Formula & Method & Atomic volume [A^3/atom] \\
\hline
half-Heusler TaCoSn & r2SCAN & 17.3 \\